DFT results

## Nb3AlC2 (P63/mmc)
r²SCAN with the coupling to phonons results
γ (r2SCAN): 5.11 mJ/(mol K²)

## Y3C2 (yttrium carbide) (P-3m1)
r²SCAN with the coupling to phonons results
γ (r2SCAN): 4.44 mJ/(mol K²)

## Ni-Ga compound NiGa5 (I4/mcm)
r²SCAN with the coupling to phonons results
γ (r2SCAN): 3.86 mJ/(mol K²)

## MgHf3O (Cmcm)
r²SCAN with the coupling to phonons results
γ (r2SCAN): 8.67 mJ/(mol K²)

## Ti2TaS6 (P-31m)
r²SCAN with the coupling to phonons results
γ (r2SCAN): 12.89 mJ/(mol K²)

## HfZr5N6 (hafnium zirconium nitride) (C2/m)
r²SCAN with the coupling to phonons results
γ (r2SCAN): 16.34 mJ/(mol K²)

## Ca-Cu compound Ca4Cu (C2/m)
r²SCAN with the coupling to phonons results
γ (r2SCAN): 10.62 mJ/(mol K²)

## Mg4Pt2GaGe (magnesium platinum gallium germanide) (P-6m2)
r²SCAN with the coupling to phonons results
γ (r2SCAN): 3.38 mJ/(mol K²)

## Hf4ON (P21/c)
r²SCAN with the coupling to phonons results
γ (r2SCAN): 8.54 mJ/(mol K²)

## rock-salt GaTe (Fm-3m)
r²SCAN with the coupling to phonons results
γ (r2SCAN): 3.01 mJ/(mol K²)

## Zr2CO (C2/c)
r²SCAN with the coupling to phonons results
γ (r2SCAN): 4.12 mJ/(mol K²)

## Hf6Se2S (P-3m1)
r²SCAN with the coupling to phonons results
γ (r2SCAN): 11.00 mJ/(mol K²)